Simulation summary

We ran DFT (r2SCAN) on Au4Ti [I4/m] (+2.4% biaxial strain in the (110) plane) and found that its lowest Γ-point phonon frequency excluding acoustic modes (imaginary reported as negative) is 63.48 cm⁻¹.
We ran r²SCAN+D3(BJ) on C2BiO3 [C2/m] (remark: doubtful: two programs disagree under rVV10) and found that its lowest Γ-point phonon frequency excluding acoustic modes (imaginary reported as negative) is 55.96 cm⁻¹.
When BiZn3Ca3As2H3 [R3] is calculated with DFT (r2SCAN), the lowest Γ-point phonon frequency excluding acoustic modes (imaginary reported as negative) is 66.25 cm⁻¹, the ⟨ε∞⟩ is 10.18 and the polarization-averaged long-wavelength refractive index is 3.191.
We ran DFT-PBEsol on NbTiO4 [I-4m2] and found that its lowest Γ-point phonon frequency excluding acoustic modes (imaginary reported as negative) is 126.5 cm⁻¹.
We ran HSE12s+SOC on Lu2InGaN4 [Amm2] and found that its lowest Γ-point phonon frequency excluding acoustic modes (imaginary reported as negative) is 71.38 cm⁻¹.
When In4CdSb4Se [R3m] is calculated with SevenNet-l3i5 (machine-learned potential), the lowest Γ-point phonon frequency excluding acoustic modes (imaginary reported as negative) is 21.23 cm⁻¹.
We ran DFT-PBEsol on In2GaBSb2As2 [Pmm2] (on the lattice of In2GaBSb2P2) and found that its lowest Γ-point phonon frequency excluding acoustic modes (imaginary reported as negative) is 19.71 cm⁻¹.
When ordered Hf0.5Zr0.5PS [Imm2] is calculated with DFT (r2SCAN), the lowest Γ-point phonon frequency excluding acoustic modes (imaginary reported as negative) is 107.4 cm⁻¹.
We ran MACE-MPA-0 (machine-learned potential) on TiSc2C2 [C2/c] and found that its lowest Γ-point phonon frequency excluding acoustic modes (imaginary reported as negative) is 131.2 cm⁻¹.
When WMoRu2 [Pmmm] is calculated with PET-OMat-S (machine-learned potential), the lowest Γ-point phonon frequency excluding acoustic modes (imaginary reported as negative) is 79.84 cm⁻¹.
We ran DFT (r2SCAN) on ordered ScTe0.5Se1.5 [P1] (-4.5% biaxial strain in the (010) plane) and found that its lowest Γ-point phonon frequency excluding acoustic modes (imaginary reported as negative) is 50.97 cm⁻¹.
We ran DFT-PBEsol on AlGa2N2As [Imm2] and found that its lowest Γ-point phonon frequency excluding acoustic modes (imaginary reported as negative) is 101.5 cm⁻¹.
When PdBaTe [I4_1md] is calculated with DFT-PBEsol, the lowest Γ-point phonon frequency excluding acoustic modes (imaginary reported as negative) is 47.38 cm⁻¹, the direction-averaged lattice contribution to the thermal conductivity at 300 K is 2.224 W/(m K), the κ_lat ⊥ c at 300 K is 2.250 W/(m K), the κL,c(300 K) is 2.172 W/(m K) and the mean phonon thermal conductivity κph at 300 K, excluding phonon-isotope scattering is 2.248 W/(m K).
When BaMg2Sb2O8 [R-3] is calculated with DFT-PBEsol, the lowest Γ-point phonon frequency excluding acoustic modes (imaginary reported as negative) is 43.19 cm⁻¹, the ⟨ε∞⟩ is 3.731, the polarization-averaged long-wavelength refractive index is 1.931 and the signed birefringence (nε − nω) is -0.038.
We ran PET-MAD-S 1.6 (machine-learned potential) on ordered Mg0.5Hg0.5Te [C2/m] and found that its lowest Γ-point phonon frequency excluding acoustic modes (imaginary reported as negative) is -27.99 cm⁻¹.
We ran SevenNet-l3i5+D3(BJ) (machine-learned potential) on ordered Mg0.25Cd0.5Zn0.25Te [R3m] and found that its lowest Γ-point phonon frequency excluding acoustic modes (imaginary reported as negative) is 22.33 cm⁻¹.
We ran DFT (r2SCAN) on NiFe2Hf3 [P4/mmm] (+3% uniaxial strain along [100]) and found that its lowest Γ-point phonon frequency excluding acoustic modes (imaginary reported as negative) is 65.57 cm⁻¹.
We ran EAM (force field) on PtCo4 [Immm] and found that its lowest Γ-point phonon frequency excluding acoustic modes (imaginary reported as negative) is 74.97 cm⁻¹.
We ran hybrid DFT (HSE06) on CdK2F6 [Fm-3m] (on the lattice of Rb2CdF6) and found that its lowest Γ-point phonon frequency excluding acoustic modes (imaginary reported as negative) is -272.5 cm⁻¹.
When cubic CdO2 [Pa-3] is calculated with r²SCAN+D3(BJ), the lowest Γ-point phonon frequency excluding acoustic modes (imaginary reported as negative) is 80.08 cm⁻¹, the ⟨ε∞⟩ is 3.888, the polarization-averaged long-wavelength refractive index is 1.972 and the signed birefringence (nε − nω) is 0.000.
We ran DFT-PBEsol on PbCdGeO4 [Pmc2_1] (+0.8% biaxial strain in the (100) plane) and found that its lowest Γ-point phonon frequency excluding acoustic modes (imaginary reported as negative) is 54.80 cm⁻¹.
We ran DFT-PBEsol on PdK2S2 [Cmc2_1] and found that its lowest Γ-point phonon frequency excluding acoustic modes (imaginary reported as negative) is 24.37 cm⁻¹, its ⟨ε∞⟩ is 5.614 and its polarization-averaged long-wavelength refractive index is 2.369.
When PdMn2Hf3 [P4/mmm] is calculated with DFT-PBEsol, the lowest Γ-point phonon frequency excluding acoustic modes (imaginary reported as negative) is 56.86 cm⁻¹.
When LaSc2S3 [P-3m1] is calculated with DFT-PBEsol, the lowest Γ-point phonon frequency excluding acoustic modes (imaginary reported as negative) is 117.6 cm⁻¹, the phonon-limited basal-plane resistivity at 300 K is 22.76 micro-ohm cm, the phonon contribution to the c-axis resistivity at 300 K is 20.69 micro-ohm cm, the λe-ph is 0.473 and the electron mean free path at 300 K is 5.379 nm.
We ran PET-OMat-S (machine-learned potential) on Rb2Cu2HfS4 [C222] and found that its lowest Γ-point phonon frequency excluding acoustic modes (imaginary reported as negative) is 48.53 cm⁻¹.
When SnCdNa2Br6 [R3] is calculated with PET-MAD-S 1.6 (machine-learned potential), the lowest Γ-point phonon frequency excluding acoustic modes (imaginary reported as negative) is 49.85 cm⁻¹.
We ran MACE-MPA-0 (machine-learned potential) on GaPtCa2O6 [R-3] (at 12 GPa) and found that its lowest Γ-point phonon frequency excluding acoustic modes (imaginary reported as negative) is -44.18 cm⁻¹.
When Zn2MgO3 [P3m1] (+3% biaxial strain in the (0001) plane) is calculated with DFT-PBEsol, the lowest Γ-point phonon frequency excluding acoustic modes (imaginary reported as negative) is 80.17 cm⁻¹, the direction-averaged lattice contribution to the thermal conductivity at 300 K is 29.04 W/(m K), the κ_lat ⊥ c at 300 K is 32.27 W/(m K), the κL,c(300 K) is 22.56 W/(m K) and the mean phonon thermal conductivity κph at 300 K, excluding phonon-isotope scattering is 30.80 W/(m K).
We ran hybrid DFT (HSE06) on TiSe (titanium monoselenide) [P-6m2] and found that its lowest Γ-point phonon frequency excluding acoustic modes (imaginary reported as negative) is 266.5 cm⁻¹.
When Rh7Ti [Fm-3m] is calculated with PET-MAD-S 1.6 (machine-learned potential), the lowest Γ-point phonon frequency excluding acoustic modes (imaginary reported as negative) is 104.2 cm⁻¹.
When Nb2TiC2 [R-3m] is calculated with MACE-MPA-0 (machine-learned potential), the lowest Γ-point phonon frequency excluding acoustic modes (imaginary reported as negative) is 120.5 cm⁻¹.
We ran PET-OMAD-S+D3(BJ) (machine-learned potential) on ordered Ga0.2Al0.8P [I-4] and found that its lowest Γ-point phonon frequency excluding acoustic modes (imaginary reported as negative) is 124.3 cm⁻¹, its direction-averaged lattice contribution to the thermal conductivity at 300 K is 34.35 W/(m K), its κ_lat ⊥ c at 300 K is 34.95 W/(m K), its κL,c(300 K) is 33.15 W/(m K) and its mean phonon thermal conductivity κph at 300 K, excluding phonon-isotope scattering is 34.89 W/(m K).